rhombohedral BaTiO3 (space group R3m), copper on the titanium site | HSE06 hybrid DFT (remark: further charges may be stable) | (-/2-) charge transition level above the VBM 0.98 eV | (-/2-) charge transition level below the CBM 3.22 eV | (2-/3-) charge transition level above the VBM 3.02 eV | (2-/3-) charge transition level below the CBM 1.19 eV
CuBC4N4 (space group P-43m), valence-band holes | HSE06 + spin-orbit coupling (remark: The holes are so heavy that they may hop rather than move in bands, which the calculation assumes) | max. power factor/τ (T = 300 K) 11 ×10¹⁰ W/(m K² s) | max. power factor/τ (T = 600 K) 11 ×10¹⁰ W/(m K² s) | max. power factor/τ (T = 900 K) 10 ×10¹⁰ W/(m K² s)
Tl2SrTe2 (space group R-3m) | r²SCAN+rVV10 | conduction-band density-of-states effective mass 1.3 m_0 | 300 K effective density of conduction-band states N_C 3.5e+19 per cm³ | energy separation to the next conduction band 0.45 eV | m_h* 0.32 m_0 | valence band DOS mass 0.31 m_0 | valence-band effective DOS at 300 K 4.4e+18 per cm³
Ti5Te4 (space group I4/m), (110) surface | r²SCAN+rVV10 | surface formation energy 0.6 J/m^2
POF (space group P2_1), uniaxial strain ∥ [001]: +2.4% | r²SCAN+D3(BJ) | calculated minimum direct band gap 4.424 eV
Ga7AlAs8 (space group F-43m) | HSE06 hybrid DFT | calculated electronic band gap 1.5 eV
RbBrO4 (space group Pnma) | r²SCAN shifted to the HSE06 gap | static refractive index n(0) 1.62 | electronic contribution to the dielectric constant 2.63 | refractive index n (λ = 589 nm) 1.64 | birefringence Δn at long wavelengths 0.014 | birefringence at a wavelength of 589 nm 0.015 | V_d 53
FeRuRh3 (space group P21/m) | r2SCAN meta-GGA | main component V_zz of the EFG tensor at Fe 0.80 ×10²¹ V/m² | EFG asymmetry parameter η at the Fe site 0.60 | main component V_zz of the EFG tensor at Ru 0.63 ×10²¹ V/m² | EFG asymmetry parameter η at the Ru site 0.41 | Ru quadrupolar coupling constant C_Q (absolute value) 7.03 MHz | highest nuclear quadrupole resonance frequency of ruthenium 2.04 MHz
CaAuAgIn (space group F-43m), neutral calcium vacancy, 32-atom host supercell, chemical potentials taken from the elemental phases | r²SCAN+SOC (remark: doubtful: it includes the strain energy of another functional's geometry) | defect formation energy 0.7 eV
YIrAsO (space group P4/nmm) | vdW-DF3-opt1 | D(E) averaged from about 0.4 eV below to about 0.4 eV above E_F 0.321 states/eV per atom
Ba3Ir2NbO9 (space group P63/mmc) | r2SCAN meta-GGA | energy offset ΔE to the next same-spin valence band 0.00 eV
SrMn6Ge6 (space group Cmmm) | r2SCAN meta-GGA | volume dependence of the magnetic moment, ∂ln m/∂ln V 1.06 | bulk modulus 54.5 GPa
TiMnC (space group P-62m) | r2SCAN meta-GGA | CIELAB lightness 80 | CIELAB red-green coordinate a* -2 | b* value 3 | C* value in CIELAB color space 4
Ba4Mg3H14 (space group P-62m) | r2SCAN meta-GGA | volume per atom 15 Å³/atom
C10H8BrN3O2 (space group P-1) | r²SCAN+rVV10 | energy above the convex hull 411 meV atom⁻¹ | E_coh per atom 4.91 eV atom⁻¹ | theoretical density 1.90 g/cm3
C17H12FNO3 (space group P21) | r²SCAN+rVV10 shifted to the HSE06 gap | static refractive index n(0) 1.85 | electronic contribution to the dielectric constant 3.44 | refractive index n (λ = 589 nm) 1.94 | birefringence Δn at long wavelengths 0.460 | birefringence at a wavelength of 589 nm 0.559 | V_d 13
La10RuAl3 (space group P6_3/mmc) | r2SCAN meta-GGA | orbital-resolved DOS at E_F for La 5d (eV⁻¹ per La atom) 0.95 | orbital-resolved DOS at E_F for La 4f (eV⁻¹ per La atom) 0.092 | orbital-resolved DOS at E_F for Ru 4d (eV⁻¹ per Ru atom) 0.39 | orbital-resolved DOS at E_F for Al 3p (eV⁻¹ per Al atom) 0.39
Ca3AlP3 (space group Cmce) | r2SCAN meta-GGA | one-dimensional rms displacement of Ca atoms at 0 K 0.054 Å | one-dimensional rms displacement of Al atoms at 0 K 0.051 Å | one-dimensional rms displacement of P atoms at 0 K 0.054 Å
LiF (100)/tetragonal BaTiO3 (110), coincidence cell 2 | r²SCAN+rVV10 with HSE06 band edges | valence band lineup (LiF measured from BaTiO3) -2.54 eV | conduction band lineup (LiF measured from BaTiO3) 6.02 eV
Ge2HgS2Te (space group P-3m1), at 1.5 GPa | DFT (PBEsol) | volume per atom 21 Å³/atom
TaCo4Pd (space group F-43m) | r2SCAN meta-GGA | net magnetic moment μ 1.1 μ_B/atom
AlB4P3As2 (space group R3m) | PET-MAD-S 1.6 (machine-learned potential) | minimum optical phonon frequency ω_min at the Γ point (imaginary modes negative) 91.84 cm-1
Sb32Te68 glass (at.%) | r²SCAN+rVV10 (remark: a learned potential made the glass) | phonon heat capacity C_v(100 K) in the harmonic approximation 0.169 J/g·K | phonon heat capacity C_v(150 K) in the harmonic approximation 0.184 J/g·K | phonon heat capacity C_v(200 K) in the harmonic approximation 0.190 J/g·K | phonon heat capacity C_v(250 K) in the harmonic approximation 0.193 J/g·K | phonon heat capacity C_v(300 K) in the harmonic approximation 0.194 J/g·K | phonon heat capacity C_v(400 K) in the harmonic approximation 0.196 J/g·K
thortveitite-type Sc2Ge2O7, O(1s) photoemission peak | HSE06 hybrid DFT | core-electron binding energy (CEBE) measured from the VB top 526.69 eV
CaNiGa4 (space group Pmma) | DFT (PBEsol) | cell parameter a 7.540 Å | lattice parameter b 3.947 Å | c-axis lattice parameter 6.822 Å
BaGeSi3O9 (space group P-6c2) | r²SCAN + spin-orbit coupling | spin splitting of the valence band 0.00 meV | CB spin splitting 0.00 meV
Sr4Ca3Mg (space group P4/mmm) | r2SCAN meta-GGA | main component V_zz of the EFG tensor at Mg 0.06 ×10²¹ V/m² | EFG asymmetry parameter η at the Mg site 0.00 | Mg quadrupolar coupling constant C_Q (absolute value) 0.291 MHz | highest nuclear quadrupole resonance frequency of magnesium 0.087 MHz
HgInAsSe (space group R3m), selenium-on-arsenic antisite | r²SCAN+rVV10 with HSE06 band edges (remark: Its formation energy is below zero at every Fermi level, so either the crystal takes up this defect in bulk, or a competing phase that would limit it isn't listed) | (+/0) charge transition level above the VBM 0.20 eV | (+/0) charge transition level below the CBM 0.00 eV
CeAgBr4 (space group P2/m) | r²SCAN+rVV10 | E_coh per atom 3.74 eV atom⁻¹ | theoretical density 5.00 g/cm3
K3NaTh2O6 (space group C2/c) | r2SCAN meta-GGA | hole mass along the a-axis 4.2 m_0 | m*_h,b 4.3 m_0
ScPd2AgGa2 (space group P-3m1) | r2SCAN meta-GGA | D(E) averaged from about 0.2 eV below to about 0.2 eV above E_F 0.404 states/eV per atom
Ge2N2O (space group Cmc21) | r²SCAN+D3(BJ)-ATM | total (electronic + ionic) dielectric constant 7